First-principles data

Formula  Symmetry  System  Theory  Remark  Result
Pd7Cu2Au3  Fmmm  -  DFT (r2SCAN)  -  plasma frequency 4.84 eV; rms Fermi velocity 4.73 ×10⁵ m/s; resistivity times mean free path 11.7 ×10⁻¹⁶ Ω m²; lowest plasma frequency 4.43 eV; highest plasma frequency 5.10 eV; resistivity times mean free path along best axis 9.76 ×10⁻¹⁶ Ω m²
NaCaCoH₆  F4̄3m, No. 216  (110) surface plane, 9.8 Å thick film  TASK  -  surface electron affinity 2.05 eV
ErIr₂Si₂  I4/mmm, No. 139  -  DFT (r2SCAN)  -  reflectance (450 nm) 45 %; reflectance (550 nm) 46 %; reflectance (633 nm) 52 %; reflectance (650 nm) 52 %
melilite-type Sr₂CdGe₂OS₆  -  -  DFT-PBEsol  doubtful  hole mass (harmonic mean over directions) 1.183 m_e
MoO(AsF₆)F₃  P2₁/c, No. 14  -  r2SCAN+rVV10  -  mean electron mass 40.00 electron masses
MgZr₄Ag  P4/mmm, No. 123  using the MgZr₄Cu cell parameters  DFT (LDA)  -  density of states within about 0.2 eV of the Fermi level 0.953 states/eV per atom
Cs₂NaAs₇  P2₁/c, No. 14  -  r2SCAN+rVV10  -  distance to the next valence band 0.07 eV
CuTa₂Te₄  Pm, No. 6  -  DFT (r2SCAN)  -  energy of formation -0.34 eV per atom
MnP4  Cc  -  DFT (r2SCAN)  -  mean electron mass 2.70 electron masses
h-boron nitride  P6₃/mmc, No. 194  C-for-B substitution paired with a C-for-N substitution  PBE0  -  transition level above valence band (+1/0) 0.94 eV; transition level above valence band (0/-1) 5.73 eV
Ti3TcRh2  P4/mmm  -  DFT (r2SCAN)  -  unscreened plasma energy of free electrons 4.27 eV; least unscreened plasma energy over polarisations 3.28 eV; lowest plasmon 10.84 eV; sunlight absorbed by an opaque piece 43 %; daylight through a 10 nm film 16 %; width of hyperbolic range 0.00 eV
Hf₂N₂S  Immm, No. 71  -  DFT (r2SCAN)  -  calculated band gap 2.48 eV
CuGaAl₆  P4/mmm, No. 123  -  DFT (r2SCAN)  -  interband ε2 (3 eV) 10; interband ε2 (5 eV) 2.8
RbCeZnSe₃  Cmcm, No. 63  -  r2SCAN+rVV10  -  other spins edge below the valence band top 1.53 eV; other spins edge above the conduction band bottom 0.12 eV
MgGe₂O₅  P1̄, No. 2  -  DFT (r2SCAN)  -  mean electron mass 0.35 electron masses
PdSiS₃  C2/m, No. 12  (100) surface plane, S-terminated, with S and Pd beneath, from the bulk band edges  hybrid DFT (HSE06)  -  surface ionization energy 6.73 eV
Ba₃Er₂Cu₂PtO₁₀  C2/m, No. 12  -  DFT (r2SCAN)  -  rms displacement at 298 K (O, a) 0.083 Å; rms displacement at 298 K (O, b) 0.086 Å; rms displacement at 298 K (O, c) 0.084 Å
Pt6Se  R-3m  -  SevenNet-0 (machine-learned potential)  -  elastic constant C11 152.5 GPa; elastic constant C12 270.6 GPa; elastic constant C13 141.3 GPa; elastic constant C33 185.5 GPa; elastic constant C44 -24.07 GPa
Pd₄Sn  Fdd2, No. 43  neutral Pd monovacancy (12-fold site), supercell size: 30 atoms, chemical potential limit: Pd-rich  DFT-PBEsol  -  defect formation energy 1.01 eV
Ba₃SrRhO₆  R3̄c, No. 167  evaluated at temperature T = 600 K  DFT (r2SCAN)  -  frequency below which heat is carried (50%) 55 cm-1; frequency below which heat is carried (90%) 164 cm-1
Ba₄Mn₂PtO₁₀  Cmce, No. 64  -  r2SCAN+U  -  largest spin moment within a sphere 2.47 μB; best other order less best altermagnet -1.2 meV per magnetic atom
CTAS (CTAS)  -  -  GW (G0W0@r2SCAN)  -  calculated least direct gap 7.64 eV; quasiparticle weight at valence top 0.79; quasiparticle weight at conduction bottom 0.82; calculated band gap with spin-orbit coupling 7.56 eV; calculated least direct gap with spin-orbit coupling 7.56 eV
LaRuSnSi  P2₁/m, No. 11  -  DFT (LDA)  doubtful: it includes the strain energy of another functional's geometry  energy of formation -0.79 eV per atom
InSbS₃  Pnma, No. 62  vanadium-for-In substitution  r2SCAN+rVV10 with HSE06 band edges  -  zero phonon line (electron capture at charge +1) 1.39 eV; relaxation energy (electron capture at charge +1) 0.46 eV; mean phonon energy (electron capture at charge +1) 30 meV; lower bound on the Huang Rhys factor (electron capture at charge +1) 15.2; classical barrier to nonradiative capture (electron capture at charge +1) 0.48 eV; emission peak if radiative (electron capture at charge +1) 0.94 eV
defect chalcopyrite CdIn2Te4  I-4  -  r2SCAN+SOC  -  valence split off energy 0.80 eV; valence spin splitting 0.00 meV; valence spin splitting coefficient α 0.20 eV Å; conduction spin splitting 0.00 meV; conduction spin splitting coefficient α 0.22 eV Å
Zr₂MnCo₆Sn₃  Immm, No. 71  -  PET-OMat-S (machine-learned potential)  -  bulk modulus 145 GPa
Ba₂PtZrO₆  Fm3̄m, No. 225  Pt on the Ba site  DD-RSH-CAM  further charges may be stable  transition level above valence band (+2/+1) 0.64 eV; transition level below conduction band (+2/+1) 3.65 eV; transition level above valence band (+1/0) 0.96 eV; transition level below conduction band (+1/0) 3.34 eV
BaBi₂S₄  P6̄, No. 174  -  r2SCAN+rVV10  -  electrons per atom (filled shells, Ba 5p) 6.0; band centre from the valence band top (filled shells, Ba 5p) -12.17 eV; electrons per atom (filled shells, Bi 6s) 2.0; band centre from the valence band top (filled shells, Bi 6s) -9.86 eV; electrons per atom (filled shells, Bi 6p) 2.2; electrons per atom (filled shells, S 3p) 4.9
Y₄CuAu₃  Pmm2, No. 25  -  DFT (r2SCAN)  -  electrons per atom (filled shells, Y 4d) 2.1; band centre from the Fermi level (filled shells, Y 4d) -2.23 eV; electrons per atom (filled shells, Cu 3d) 9.7; band centre from the Fermi level (filled shells, Cu 3d) -3.17 eV; electrons per atom (filled shells, Au 5d) 9.5; band centre from the Fermi level (filled shells, Au 5d) -5.27 eV
MgZrPdZn  F4̄3m, No. 216  -  DFT (r2SCAN)  -  volume 17.3 Å³ per atom
Ga₂Al₂Sb₂O₉  Pbam, No. 55  evaluated at temperature T = 600 K  DFT (r2SCAN)  -  lattice thermal conductivity 2.4 W/(m K); isotopically pure lattice thermal conductivity 2.4 W/(m K); lattice thermal conductivity in 100 nm grains 2.0 W/(m K); lattice thermal diffusivity 0.78 mm²/s; isochoric heat capacity 3.11 MJ/(m³ K)
stannite silver zinc tin sulfide  -  -  DFT (r2SCAN)  -  gap slope with pressure 23.7 meV/GPa; calculated gap slope with log volume -1.46 eV; calculated least direct gap slope with log volume -1.46 eV; hydrostatic bulk modulus 61.7 GPa